Computed values

BEEF-vdW gives W7Cr6 (space group R-3m) a density of states within about 0.4 eV of the Fermi energy of 1.038 states/eV per atom.

r2SCAN predicts that YNiSiN (space group P4/nmm) (remark: metallic, and in good metals electrons carry most of the heat) has a Wiedemann–Franz estimate of κ_e at room temperature of 27 W m⁻¹ K⁻¹, a Pugh's ratio B/G of 1.92, a P-wave velocity V_P of 6.90 km s⁻¹, a shear wave velocity of 3.83 km s⁻¹, an average acoustic velocity of 4.26 km s⁻¹, a Debye temperature (Θ_D) of 533 K and a minimum phonon thermal conductivity of 1.4 W m⁻¹ K⁻¹.

PBEsol predicts that UMo6S8 (space group R-3) has a lattice parameter a of 8.873 Å, a c of 11.32 Å, a calculated density of 6.907 g cm⁻³, a mean distance to the closest neighbouring atom of 2.419 Å, a d_min(U–first shell) of 2.709 Å and a maximum distance from U to its first-shell neighbors of 2.876 Å. As measured, it has a = 9.05, c = 11.32 Å (rhombohedral, hexagonal axes).

r2SCAN+rVV10 gives In6Sb2As3P (space group P1) a computed E_g of 0.30 eV.

r2SCAN+rVV10 gives Tl4Ac3ScS8 (space group R-3m) an E_hull of 85 meV/atom, a cohesive energy (E_coh) of 4.75 eV atom⁻¹, a calculated density of 6.47 g cm⁻³ and a SOC-corrected formation energy of -1.603 eV atom⁻¹.

PET-MAD-S 1.6 (machine-learned potential) gives Al4BSb5 (space group R3m) an incompressibility of 55 GPa.

r2SCAN+U shifted to the HSE06 gap gives BaAgNiF6 (space group C2) a long-wavelength refractive index of 1.58, an ion-clamped dielectric constant of 2.49, a 589 nm refractive index of 1.64, a double refraction at long wavelengths of 0.152, a Δn(589 nm) of 0.221 and an energy at which direct absorption first reaches 1 per micrometre of 2.49 eV.

r2SCAN with HSE06 band edges gives F on O's site in Ba10Bi7Sb3O30 (space group P-1) (site 2i at 0.37 0.57 0.12, in the growth that favours it most) (remark: further charges may be stable) a formation energy in the -1 charge state with the Fermi level at the valence band maximum of 2.05 eV.

r2SCAN predicts that PtAgZn6 (space group P-6m2) has a DOS at E_F of 0.27 per eV per atom.

r2SCAN predicts that Ti5Al11 (space group P4mm) (+1.2% uniaxial strain along [110]) has a lattice parameter a of 3.926 Å, a c of 16.37 Å, a calculated density of 3.528 g cm⁻³, a mean distance to the closest neighbouring atom of 2.753 Å, a d_min(Ti–first shell) of 2.740 Å and a maximum distance from Ti to its first-shell neighbors of 2.927 Å.

HSE06 predicts that Ba2SeO5 (space group Pnma) has a computed E_g of 4.52 eV.

r2SCAN+rVV10 predicts that ZnSb2Te (space group R3m) has a DOS at E_F with SOC of 0.008 per eV per atom.